First-principles data

Q: What does r²SCAN give for LiSrGaN2 (space group C2/m) (at 300 K)?
A: The phonon frequency at which cumulative κ_lat reaches 50% of the total is 50 cm^-1 and the phonon frequency at which cumulative κ_lat reaches 90% of the total is 150 cm^-1.

Task: estimate the r2SCAN+rVV10 result for ordered MoSe0.5S1.5 (space group P3m1) (300 K).
Answer: phonon frequency at which cumulative κ_lat reaches 50% of the total 96 cm^-1 and phonon frequency at which cumulative κ_lat reaches 90% of the total 157 cm^-1

Q: What does r²SCAN give for LiCaAs (space group Pnma) (600 K)?
A: The phonon frequency at which cumulative κ_lat reaches 50% of the total is 75 cm^-1 and the phonon frequency at which cumulative κ_lat reaches 90% of the total is 133 cm^-1.

Q: What does r2SCAN+rVV10 give for Ga2S3 (space group Cm) (600 K)?
A: The phonon frequency at which cumulative κ_lat reaches 50% of the total is 45 cm^-1 and the phonon frequency at which cumulative κ_lat reaches 90% of the total is 118 cm^-1.

Q: What does r²SCAN give for Rb2TiSi3O9 (space group P63/m) (at 600 K)?
A: The phonon frequency at which cumulative κ_lat reaches 50% of the total is 65 cm^-1 and the phonon frequency at which cumulative κ_lat reaches 90% of the total is 463 cm^-1.

Task: estimate the r2SCAN+rVV10 result for InS (space group C2/m) (at 600 K).
Answer: phonon frequency at which cumulative κ_lat reaches 50% of the total 44 cm^-1 and phonon frequency at which cumulative κ_lat reaches 90% of the total 106 cm^-1

Q: What does r²SCAN give for Ac2O2Se (space group P-3m1) (600 K)?
A: The phonon frequency at which cumulative κ_lat reaches 50% of the total is 55 cm^-1 and the phonon frequency at which cumulative κ_lat reaches 90% of the total is 108 cm^-1.

Task: estimate the r²SCAN result for SrTiSi2O7 (space group Cmcm) (at 300 K).
Answer: phonon frequency at which cumulative κ_lat reaches 50% of the total 87 cm^-1 and phonon frequency at which cumulative κ_lat reaches 90% of the total 395 cm^-1

Task: estimate the r²SCAN result for CaAu2(SO4)4 (space group C2/m) (600 K).
Answer: phonon frequency at which cumulative κ_lat reaches 50% of the total 51 cm^-1 and phonon frequency at which cumulative κ_lat reaches 90% of the total 558 cm^-1

Q: What does r²SCAN give for AlRhF6 (space group R-3) (600 K)?
A: The phonon frequency at which cumulative κ_lat reaches 50% of the total is 84 cm^-1 and the phonon frequency at which cumulative κ_lat reaches 90% of the total is 254 cm^-1.

Task: estimate the r2SCAN+rVV10 result for BaP (space group Pbca) (300 K).
Answer: phonon frequency at which cumulative κ_lat reaches 50% of the total 38 cm^-1 and phonon frequency at which cumulative κ_lat reaches 90% of the total 75 cm^-1

Q: What does r²SCAN give for LaY(AsO4)2 (space group I-4) (300 K)?
A: The phonon frequency at which cumulative κ_lat reaches 50% of the total is 76 cm^-1 and the phonon frequency at which cumulative κ_lat reaches 90% of the total is 196 cm^-1.

Q: What does r2SCAN+rVV10 give for BaZnOTe (space group P63mc) (at 300 K)?
A: The phonon frequency at which cumulative κ_lat reaches 50% of the total is 46 cm^-1 and the phonon frequency at which cumulative κ_lat reaches 90% of the total is 101 cm^-1.

Task: estimate the r2SCAN+U result for CaMoSbO6 (space group C2/c) (at 300 K).
Answer: phonon frequency at which cumulative κ_lat reaches 50% of the total 63 cm^-1 and phonon frequency at which cumulative κ_lat reaches 90% of the total 213 cm^-1

Task: estimate the r2SCAN+U result for MnSO4 (space group Pmn2_1) (300 K).
Answer: phonon frequency at which cumulative κ_lat reaches 50% of the total 66 cm^-1 and phonon frequency at which cumulative κ_lat reaches 90% of the total 166 cm^-1

Task: estimate the r²SCAN result for Li2W2O7 (space group P-1) (300 K).
Answer: phonon frequency at which cumulative κ_lat reaches 50% of the total 41 cm^-1 and phonon frequency at which cumulative κ_lat reaches 90% of the total 95 cm^-1